LaPdAg (space group Pnma) | r2SCAN | cell volume V (12 atoms): 272.3 Å³
ZrI4 (space group P2/c) | SevenNet-0+D3(BJ) (machine-learned potential) | conventional cell volume (10 atoms): 383.5 Å³
orthorhombic CrVSbTe3 (space group Pnma) | r2SCAN+rVV10 | cell volume (24 atoms): 621.1 Å³ | volume per atom: 25.88 Å³
orthorhombic GeO2 (germanium oxide) (space group Pna2_1) | r2SCAN | conventional cell volume: 185.0 Å³ | number of atoms in the cell: 12
rhombohedral Na13Ca2U2P3 (space group R-3m) | r2SCAN | unit cell volume (hexagonal axes, Z = 3): 2127 Å³
cubic Au3SbSe4 (space group P-43m) | r2SCAN | unit cell volume: 188.3 Å³ | number of atoms in the cell: 8 | volume per atom: 23.54 Å³
monoclinic Ca3In2N4 (space group C2/c) | PBE | volume of the conventional unit cell: 580.0 Å³ | number of formula units Z: 4
YPSe (space group Pnma) | r2SCAN | unit cell volume (12 atoms): 256.1 Å³
rhombohedral Mg2Zn5O7 (space group R3m) | PET-MAD-S 1.6 (machine-learned potential) | conventional cell volume (hexagonal axes): 495.4 Å³ | number of formula units Z: 3
TaNbSe5 (space group Cm) | PBE | volume of the conventional unit cell (14 atoms): 446.1 Å³
triclinic BiTeSeCl4 (space group P-1) | rev-vdW-DF2 | volume of the conventional unit cell (14 atoms): 435.7 Å³
LuCo2Ge2 (space group I4/mmm) | LDA | volume of the conventional unit cell: 145.4 Å³ | number of formula units Z: 2
monoclinic Li2MnCl5 (space group C2/m) | r2SCAN+U+rVV10 | conventional cell volume (16 atoms): 325.6 Å³ | volume per atom: 20.35 Å³
rhombohedral InB6Sb7 (space group R3m) | PET-OMat-S (machine-learned potential) | conventional cell volume (hexagonal axes, 42 atoms): 863.8 Å³
tetragonal Cd2ZnS3 (space group I-4m2) | PET-OMat-S (machine-learned potential) | volume of the conventional unit cell (12 atoms): 288.4 Å³
ZrCo6Ge4Si2 (space group P-6m2) | r2SCAN | cell volume: 162.8 Å³ | number of atoms in the cell: 13
monoclinic ordered In0.5Al0.5P (space group Cm) | r2SCAN | unit cell volume (24 atoms): 551.6 Å³ | volume per atom: 22.98 Å³
TiNb (space group Cmmm) | r2SCAN+D3(BJ) | unit cell volume: 68.54 Å³ | number of formula units Z: 2 | volume per atom: 17.13 Å³
spinel Y2MgSe4 | r2SCAN+rVV10 | unit cell volume (56 atoms): 1556 Å³ | volume per atom: 27.79 Å³
Ga3NPAs (space group Imm2) | PET-OMAD-S (machine-learned potential) | unit cell volume (Z = 2): 210.6 Å³
trigonal As (arsenic) (space group P-3m1) | r2SCAN+rVV10 | conventional cell volume: 99.85 Å³ | number of atoms in the cell: 5
Ca2Pd4SiGeP2 (space group Amm2) | r2SCAN | cell volume: 346.0 Å³ | number of formula units Z: 2
monoclinic Cs2HgTe2 (space group C2/m) | PBEsol | conventional cell volume: 493.4 Å³ | number of formula units Z: 2 | volume per atom: 49.34 Å³
cubic LiBaF3 (barium lithium fluoride) (space group Pm-3m) | LDA | unit cell volume: 59.38 Å³ | number of atoms in the cell: 5
monoclinic ordered ScIn0.5Ga0.5S3 (space group Pm) | r2SCAN+D3(BJ) | cell volume: 235.6 Å³ | number of atoms in the cell: 10
triclinic Sr3Ca4PbCo4(PO4)8 (space group P1) | r2SCAN+U | cell volume V: 659.9 Å³ | number of formula units Z: 1
tetragonal RuIrGa2 (space group P4/mmm) | PET-MAD-S 1.6 (machine-learned potential) | unit cell volume (4 atoms): 54.45 Å³
hexagonal TiRu6P4 (space group P-6m2) | AM05 | unit cell volume (Z = 1): 144.8 Å³
TaWS4 (space group P-6m2) | BEEF-vdW | unit cell volume: 121.2 Å³ | number of atoms in the cell: 6
orthorhombic CoNiCu2 (space group Imm2) | PBEsol | unit cell volume (8 atoms): 86.94 Å³
cubic VMnNiGa (space group F-43m) | SevenNet-0 (machine-learned potential) | volume of the conventional unit cell (16 atoms): 195.0 Å³
tetragonal InTe (indium(II) telluride) (space group I4/mcm) | MACE-MPA-0 (machine-learned potential) | cell volume V (Z = 8): 541.7 Å³ | volume per atom: 33.86 Å³